{"formula": "FeCo6Al5", "sg": "Cmmm", "xc": "DFT-r2SCAN", "√⟨u²⟩ per Cartesian component for Fe at 298 K [angstrom]": 0.058, "√⟨u²⟩ per Cartesian component for Co at 298 K [angstrom]": 0.060, "√⟨u²⟩ per Cartesian component for Al at 298 K [angstrom]": 0.063}
{"formula": "hcp Cd", "sg": "P63/mmc", "xc": "SOGGA", "softest optical mode frequency at q = 0 (negative if unstable) [cm-1]": 44.36}
{"formula": "Ag3Sc3TiS8", "sg": "R-3m", "xc": "DFT-r2SCAN", "band gap pressure coefficient [meV/GPa]": -34.9, "calculated band-gap deformation potential dE_g/d ln V [eV]": 2.34, "calculated V(∂Eg^dir/∂V) [eV]": 2.44, "bulk modulus (K) [GPa]": 67.0}
{"formula": "Nb2W2Mo3", "sg": "C2/m", "case": "(100)-oriented surface, 9.9 Å film", "xc": "DFT-r2SCAN", "average nearest-neighbour interatomic distance [angstrom]": 2.685, "distance between the top and bottom atomic planes of the slab [angstrom]": 8.953, "smallest interatomic separation [angstrom]": 2.638}
{"formula": "NaBi3O4Cl2", "sg": "Amm2", "xc": "r2SCAN shifted to the HSE06 gap", "refractive index at 589 nm for light polarized along a": 2.26, "b-axis refractive index at 589 nm": 2.27, "refractive index for 589 nm light polarised parallel to the c-axis": 2.13}
{"formula": "Sn3Ge2Si3", "sg": "P3m1", "case": "at 3 GPa", "xc": "DFT-HSE06", "calculated energy gap [eV]": 0.0}
{"formula": "Ir3Si", "sg": "I4/mcm", "xc": "DFT-r2SCAN", "relative increase in electrical resistivity with temperature at 300 K [% per K]": 0.36, "77 K resistivity [μΩ cm]": 12, "electrical resistivity ρ at 300 K of a 8 nm wire oriented along the most favourable of the three axes [μΩ cm]": 82, "current-weighted MFP at 300 K [nm]": 3.0, "Drude scattering time τ at 300 K [fs]": 9.3, "Wiedemann–Franz estimate of κe at T = 300 K [W/m·K]": 9.3}
{"formula": "4H-ZnS", "case": "F_S, site 2b at 1/3 2/3 0.44, in the growth that favours it most", "xc": "r2SCAN with HSE06 band edges", "formation energy with the Fermi level at midgap [eV]": 1.00}